PET-MAD-S 1.6 (machine-learned potential) gives the (0 1 0) surface plane of In4BaSb2 (C2/m, #12) (d_slab = 10.2 Å) an E_surf of 0.36 J/m^2.

r2SCAN+rVV10 predicts that the (0 1 3) surface plane of Sb3AsS6 (Pmc2_1, #26) has an E_surf of 0.28 J/m^2.